{"formula": "C₉H₁₈Cl₄N₃O₂P₃", "sg": "P1̄", "xc": "r2SCAN+rVV10 shifted to the HSE06 gap", "n_∞": 1.65, "optical dielectric constant": 2.71, "refractive index at a wavelength of 589 nm": 1.66, "birefringence in the long-wavelength limit": 0.022, "birefringence at 589 nm": 0.023, "Abbe number": 57}